With r²SCAN+rVV10, we obtain for ZnGeF4 (C2/c, no. 15) a conventional cell volume of 326.9 Å³ and a number of atoms in the cell of 24. With AM05, we obtain for Cd2MgS3 (P3m1, no. 156) a volume of the unit cell (12 atoms) of 291.4 Å³. Calculations on CdSc2 (P63/mmc, no. 194) with vdW-DF-cx yield a volume of the unit cell of 132.5 Å³ and a number of atoms in the cell of 6. Calculations on LaRu4Ge6 (I-42m) with r²SCAN yield a unit cell volume of 390.7 Å³, a number of formula units Z of 2 and a volume per atom of 17.76 Å³. Calculations on Ba4C2N4Br2ICl (P1) with HSE yield a unit cell volume of 382.9 Å³ and a number of atoms in the cell of 14. Calculations on Ti4Ge2N7 (R3m, no. 160) with r²SCAN yield a unit cell volume (hexagonal axes, 39 atoms) of 442.3 Å³. Calculations on TaTi2C3 (P-3m1, no. 164) with PET-OMat-S (machine-learned potential) yield a unit cell volume (6 atoms) of 63.40 Å³. Calculations on Mo3Fe2O12 (R-3c, no. 167) with r²SCAN+U yield a conventional cell volume (hexagonal axes) of 1799 Å³ and a number of formula units Z of 6. With GGA-PBEsol, we obtain for In5P3As2 (I-4m2, no. 119) a conventional cell volume (20 atoms) of 529.4 Å³. Calculations on HBr phase III (Cmc21) with MACE-MPA-0+D3(BJ) (machine-learned potential) (remark: doubtful: it relaxed to a cell whose proportions differ from the given one's by over 8%) yield a unit cell volume of 190.0 Å³ and a number of formula units Z of 4. With r²SCAN, we obtain for CdMgS2 (P4/mmm, no. 123) a volume of the unit cell of 76.58 Å³ and a number of formula units Z of 1. With r²SCAN, we obtain for SnTiNi2 (Fm-3m, no. 225) a cell volume (16 atoms) of 223.2 Å³. With MACE-MPA-0 (machine-learned potential), we obtain for W2InGaO8 (Imm2) a cell volume (24 atoms) of 287.6 Å³. With DFT-LDA, we obtain for NbAs (P63/mmc, no. 194) a unit cell volume (4 atoms) of 68.89 Å³ and a volume per atom of 17.22 Å³. Calculations on Mo3Nb (R-3m, no. 166) with GGA-PBEsol yield a volume of the unit cell (hexagonal axes) of 189.6 Å³ and a number of formula units Z of 3. Calculations on Mg2Zn3O5 (I-4m2) with rigid-ion Morse (force field) yield a volume of the conventional unit cell (20 atoms) of 236.8 Å³. With HSEsol, we obtain for TaGeW2Si2 (Amm2, no. 38) a unit-cell volume (Z = 2) of 176.4 Å³. With r²SCAN+rVV10, we obtain for Pb2GeCl6 (P21/c, no. 14) a cell volume V of 467.6 Å³ and a number of formula units Z of 2. Calculations on Ga4InPSb4 (I-4, no. 82) with SCAN+rVV10 yield a cell volume V of 550.8 Å³ and a number of formula units Z of 2. Calculations on Pb3Ba (Pm-3m, no. 221) with GGA-PBE yield a unit cell volume of 135.9 Å³ and a number of formula units Z of 1. Calculations on BaP2 (P21/c, no. 14) with r²SCAN yield a unit cell volume (18 atoms) of 489.4 Å³. With GGA-PBEsol, we obtain for FeScHf5Sb2 (Amm2, no. 38) a cell volume V (Z = 2) of 362.6 Å³. Calculations on Be2BO2N (R3m, no. 160) with GGA-PBE yield a unit cell volume (hexagonal axes, 36 atoms) of 238.0 Å³. With GGA-PBEsol, we obtain for TiCoNiAl (P4mm) a unit cell volume (4 atoms) of 49.06 Å³.